{"compound": "MnNiCo₂", "space_group": "P4mm, tetragonal", "method": "PET-OMat-S (machine-learned potential)", "cell volume [Å³]": 86.70, "number of atoms in the cell": 8, "volume per atom [Å³]": 10.84}
{"compound": "ScBN₂", "space_group": "P6̄m2, hexagonal", "method": "DFT-LDA", "unit cell volume [Å³]": 51.60, "number of formula units Z": 1}
{"compound": "Cu3Au-type Ni₃Pt", "method": "MACE-MPA-0 (machine-learned potential)", "unit-cell volume [Å³]": 48.85, "number of formula units Z": 1, "volume per atom [Å³]": 12.21}
{"compound": "Ca2Rh2SiGeN2", "space_group": "P21/m", "method": "PET-OMAD-S (machine-learned potential)", "unit cell volume [Å³]": 252.4, "number of formula units Z": 2, "volume per atom [Å³]": 15.78}
{"compound": "SnGeSb4Se8", "space_group": "Cm", "method": "DFT (PBE)", "cell volume V [Å³]": 819.0, "number of formula units Z": 2, "volume per atom [Å³]": 29.25}
{"compound": "C2H12Cl6N6Sn", "space_group": "C2/c", "method": "r2SCAN+rVV10", "cell volume V (Z = 4) [Å³]": 1440}
{"compound": "YAu2Al2", "space_group": "I4/mmm", "method": "HSE06 hybrid DFT", "unit-cell volume [Å³]": 197.7, "number of atoms in the cell": 10, "volume per atom [Å³]": 19.77}
{"compound": "La6SbBi5", "space_group": "C2/m", "method": "DFT (PBEsol)", "volume of the conventional unit cell (24 atoms) [Å³]": 838.8}
{"compound": "TiW₂C₂", "space_group": "Immm, orthorhombic", "method": "r2SCAN+rVV10", "volume of the unit cell (10 atoms) [Å³]": 116.5}
{"compound": "Ag₂CdSiSe₄", "space_group": "I4̄2m, tetragonal", "method": "r2SCAN+rVV10", "cell volume (Z = 2) [Å³]": 404.6}
{"compound": "BaSnO₂Te", "space_group": "P4/mmm, tetragonal", "method": "MACE-MPA-0 (machine-learned potential)", "conventional cell volume (5 atoms) [Å³]": 118.5, "volume per atom [Å³]": 23.69}
{"compound": "PdAl2", "space_group": "P-62m", "method": "r2SCAN meta-GGA", "volume of the unit cell (9 atoms) [Å³]": 134.6, "volume per atom [Å³]": 14.95}